Compound, Symmetry, Functional, Result
PtAu3, P-6m2, PBEsol, conventional cell volume 65.89 Å³; number of atoms in the cell 4; volume per atom 16.47 Å³
Zn₆GeO₈, "Fm-3m, no. 225", LDA, conventional cell volume 591.4 Å³; number of formula units Z 4